Computed values

Crystal; Symmetry; Functional; ⟨q_Bader⟩(Mg) [e]; ⟨q_Bader⟩(Co) [e]; ⟨q_Bader⟩(Ga) [e]
Mg2CoGa3; Cmcm; r2SCAN; 1.58; -0.74; -0.81